formula	symmetry	case	method	remark	result
4H-SiC	P63mc	S on C's site next to interstitial C	DFT-HSE06	S_C–C_i(0) has rearranged away from the named sites	complex binding energy (isolated defects minus complex) for S_C[+1] + C_i[-1] ⇌ (S_C-C_i)[0] 2.69 eV
beta-Ga2O3	C2/m	Be on Ga's site next to Cl on O's site	PBE0	-	complex binding energy (isolated defects minus complex) for Be_Ga[+1] + Cl_O[+1] ⇌ (Be_Ga-Cl_O)[+2] 0.56 eV; complex binding energy (isolated defects minus complex) for Be_Ga[0] + Cl_O[+1] ⇌ (Be_Ga-Cl_O)[+1] 0.77 eV; complex binding energy (isolated defects minus complex) for Be_Ga[-1] + Cl_O[+1] ⇌ (Be_Ga-Cl_O)[0] 1.41 eV
argutite (germanium(IV) oxide)	-	Ga_Ge-As_Ge pair	PBE0	-	complex binding energy (isolated defects minus complex) for As_Ge[+1] + Ga_Ge[-1] ⇌ (As_Ge-Ga_Ge)[0] 0.48 eV
monoclinic indium gallium zinc oxide (InGaZnO4)	P2/m	Li_Zn-Al_Zn pair, an ordered alloy	DFT-r2SCAN	-	complex binding energy (isolated defects minus complex) for Al_Zn[+1] + Li_Zn[-1] ⇌ (Al_Zn-Li_Zn)[0] 0.47 eV
monoclinic zirconium(IV) oxide	P21/c	F_O-Cl_O pair	DFT-HSE06	-	complex binding energy (isolated defects minus complex) for EF at midgap 0.03 eV; complex binding energy (isolated defects minus complex) for EF at the CBM 0.37 eV; complex binding energy (isolated defects minus complex) for neutral pair from neutral constituents 0.37 eV
ordered Hf0.5Zr0.5O2	Pc	Ta_Hf-La_Hf pair, an ordered alloy	DFT-HSE06	some electrons of La_Hf–Ta_Hf(-4) may be the host's own; some electrons of Ta_Hf(-3) may be the host's own	complex binding energy (isolated defects minus complex) for La_Hf[-1] + Ta_Hf[-3] ⇌ (La_Hf-Ta_Hf)[-4] -0.17 eV
m-hafnium(IV) oxide	-	Y_Hf-F_O pair	DFT-HSE06	the host may rearrange around Y_Hf(+1)	complex binding energy (isolated defects minus complex) for Fermi level at the host's own trapped hole's level 0.13 eV
wurtzite GaN	P63mc	Zn on Ga's site next to interstitial F	DFT-HSE06	Zn_Ga–F_i(+1) can rearrange into a lower defect; Zn_Ga–F_i can rearrange into a lower defect; F_i can rearrange into a lower defect	complex binding energy (isolated defects minus complex) for EF at the VBM 0.62 eV
zincblende Si0.5Ge0.5	F-43m	H_i-B_Ge pair, an ordered alloy	DFT-HSE06	-	complex binding energy (isolated defects minus complex) for B_Ge[-1] + H_i[+1] ⇌ (B_Ge-H_i)[0] 0.79 eV; complex binding energy (isolated defects minus complex) for B_Ge[-1] + H_i[-1] ⇌ (B_Ge-H_i)[-2] -0.13 eV